Calculated properties

Q: What does HSE06 give for interstitial Li in amorphous SiO2 (mean over sites) (remark: this method failed its lab check; a learned potential made the glass; HSE06 spreads holes too much in silica)?
A: The transition level above valence band (+1/0) is 6.64 eV and the transition level below conduction band (+1/0) is 0.85 eV.

Task: estimate the HSE06 result for Te vacancy in Ag2Al2TeS3 [C2].
Answer: transition level above valence band (+2/0) 1.10 eV, transition level below conduction band (+2/0) 1.50 eV, transition level above valence band (0/-1) 1.92 eV, transition level below conduction band (0/-1) 0.68 eV, transition level above valence band (-1/-2) 2.31 eV and transition level below conduction band (-1/-2) 0.29 eV

Q: What does r2SCAN with HSE06 band edges give for a nitrogen vacancy defect (Vac_N) in Zn2SnSiN4 [Pmn21] (at (0, 0.68, 0.33), Wyckoff 2a)?
A: The transition level above valence band (+2/+1) is 0.20 eV, the transition level below conduction band (+2/+1) is 2.35 eV, the transition level above valence band (+1/0) is 2.52 eV and the transition level below conduction band (+1/0) is 0.03 eV.

Task: estimate the HSE06 result for a sulfur substitutional on oxygen (S_O) in Li2Mg2P3O9N [P213] (12b site (0.01, 0.89, 0.21)).
Answer: transition level above valence band (+1/0) 1.54 eV and transition level below conduction band (+1/0) 5.91 eV

Q: What does HSE06 give for the vacancy-hafnium pair (Vac_Ga–Hf_In) in InGaZnO4 [P2/m] (alloy in an ordered configuration) (remark: Hf_In–v_Ga(+2) can rearrange into a lower defect; the host may rearrange around Hf_In–v_Ga(+2); the host may rearrange around Hf_In–v_Ga(+1); Hf_In–v_Ga can rearrange into a lower defect)?
A: The transition level above valence band (+2/+1) is 0.62 eV and the transition level below conduction band (+2/+1) is 2.36 eV.

Task: estimate the DD-RSH-CAM result for an oxygen vacancy defect (Vac_O) in sarabauite CaSb10O10S6 (8f site at (0.02, 0.17, 0.48)) (remark: further charges may be stable; The perfect crystal gains by a distortion that a defect or a carrier set off in another calculation, so it is probably unstable at 0 K, and these numbers are for the undistorted form).
Answer: transition level above valence band (+2/0) 1.36 eV and transition level below conduction band (+2/0) 1.53 eV

Task: estimate the HSE06 result for an interstitial hydrogen atom (H_i) in CdP2 [I4122].
Answer: transition level above valence band (+1/0) 1.35 eV and transition level below conduction band (+1/0) 0.02 eV

Q: What does HSE06 give for a nitrogen substitutional on oxygen (N_O) in PtP2O6 [Pmna] (4g site at (0.25, 0.35, 0.25)) (remark: further charges may be stable)?
A: The transition level above valence band (0/-1) is 0.61 eV and the transition level below conduction band (0/-1) is 3.78 eV.

Q: What does HSE06 give for a sulfur antisite on the cadmium site (S_Cd) in Mg4CdS5 [I-4m2]?
A: The transition level above valence band (-1/-2) is 2.41 eV and the transition level below conduction band (-1/-2) is 1.33 eV.

Task: estimate the HSE06 result for a barium vacancy defect (Vac_Ba) in Ba3Hf2O7 [I4/mmm] (4e (0, 0, 0.19)).
Answer: transition level above valence band (0/-1) 0.48 eV, transition level below conduction band (0/-1) 4.70 eV, transition level above valence band (-1/-2) 0.78 eV and transition level below conduction band (-1/-2) 4.40 eV

Task: estimate the r2SCAN with HSE06 band edges result for an oxygen vacancy defect (Vac_O) in BaZr(BO3)2 [R-3] (remark: further charges may be stable).
Answer: transition level above valence band (+2/0) 3.32 eV, transition level below conduction band (+2/0) 2.73 eV, transition level above valence band (0/-1) 5.20 eV, transition level below conduction band (0/-1) 0.86 eV, transition level above valence band (-1/-2) 5.73 eV and transition level below conduction band (-1/-2) 0.32 eV

Task: estimate the r2SCAN+rVV10 with HSE06 band edges result for a carbon substitutional on arsenic (C_As) in chalcopyrite InAlAs2.
Answer: transition level above valence band (0/-1) 0.04 eV and transition level below conduction band (0/-1) 1.60 eV

Task: estimate the HSE06 result for a niobium vacancy defect (Vac_Nb) in double perovskite Ba2InNbO6 (remark: further charges may be stable).
Answer: transition level above valence band (+3/+2) 1.01 eV, transition level below conduction band (+3/+2) 4.11 eV, transition level above valence band (+2/-1) 1.65 eV, transition level below conduction band (+2/-1) 3.47 eV, transition level above valence band (-1/-5) 2.12 eV and transition level below conduction band (-1/-5) 3.00 eV

Q: What does DD-RSH-CAM give for an interstitial hydrogen atom (H_i) in chalcopyrite-type ZnSiP2?
A: The transition level above valence band (+1/-1) is 1.37 eV and the transition level below conduction band (+1/-1) is 0.66 eV.

Q: What does r2SCAN+rVV10 with HSE06 band edges give for an oxygen substitutional on arsenic (O_As) in BaAgAs [P63/mmc]?
A: The transition level above valence band (+1/0) is 0.28 eV, the transition level below conduction band (+1/0) is 0.41 eV, the transition level above valence band (0/-1) is 0.45 eV and the transition level below conduction band (0/-1) is 0.24 eV.

Q: What does r2SCAN with HSE06 band edges give for interstitial oxygen (O_i) in TiAs2O7 [C2/c]?
A: The transition level above valence band (+2/+1) is 1.06 eV, the transition level below conduction band (+2/+1) is 3.52 eV, the transition level above valence band (+1/0) is 2.16 eV, the transition level below conduction band (+1/0) is 2.42 eV, the transition level above valence band (0/-2) is 2.57 eV and the transition level below conduction band (0/-2) is 2.01 eV.

Task: estimate the HSE06 result for a thulium substitutional on barium (Tm_Ba) in hexagonal antiperovskite Ba3SbN [P63/mmc] (remark: 4f levels left out).
Answer: transition level above valence band (+1/0) 1.43 eV and transition level below conduction band (+1/0) 0.00 eV

Task: estimate the r2SCAN result for the vacancy-magnesium pair (Vac_Ga–Mg_Ga) in wurtzite GaN [P63mc] (remark: Mg_Ga–v_Ga can rearrange into a lower defect).
Answer: transition level above valence band (-1/-2) 1.25 eV and transition level above valence band (-2/-3) 1.69 eV

Task: estimate the HSE06 result for a fluorine substitutional on sulfur (F_S) in BaPd2S4 [P21/m] (2e (0.8, 0.25, 0.51)).
Answer: transition level above valence band (+1/0) 0.29 eV, transition level below conduction band (+1/0) 1.49 eV, transition level above valence band (0/-1) 0.84 eV and transition level below conduction band (0/-1) 0.94 eV

Q: What does DD-RSH-CAM give for an interstitial hydrogen atom (H_i) in Mg2ZnP2 [P3m1]?
A: The transition level above valence band (+1/-1) is 1.14 eV and the transition level below conduction band (+1/-1) is 0.63 eV.

Q: What does HSE06 give for a tellurium vacancy defect (Vac_Te) in In2Te5(I) [Cc] (at (0.49, 0.27, 0.74), Wyckoff 4a) (remark: further charges may be stable)?
A: The transition level above valence band (+2/0) is 0.10 eV, the transition level below conduction band (+2/0) is 1.43 eV, the transition level above valence band (0/-2) is 1.17 eV and the transition level below conduction band (0/-2) is 0.36 eV.

Q: What does HSE06 give for an oxygen vacancy defect (Vac_O) in SrGa12O19 [P63/mmc] (Wyckoff position 6h (0.82, 0.64, 0.25)) (remark: further charges may be stable; By its imaginary polar vibration the perfect crystal would distort at 0 K, and these numbers are for the undistorted form)?
A: The transition level above valence band (+2/+1) is 2.43 eV, the transition level below conduction band (+2/+1) is 1.55 eV, the transition level above valence band (+1/0) is 2.92 eV and the transition level below conduction band (+1/0) is 1.07 eV.

Q: What does DD-RSH-CAM give for a nitrogen substitutional on tellurium (N_Te) in Cu2CdSiTe2S2 [Fmm2]?
A: The transition level above valence band (0/-1) is 0.51 eV and the transition level below conduction band (0/-1) is 0.81 eV.

Q: What does r2SCAN+rVV10 with HSE06 band edges give for a nitrogen substitutional on tellurium (N_Te) in Cu2Al2Te3Se [C2] (4c site (0.25, 0.74, 0.76))?
A: The transition level above valence band (0/-1) is 0.06 eV and the transition level below conduction band (0/-1) is 1.99 eV.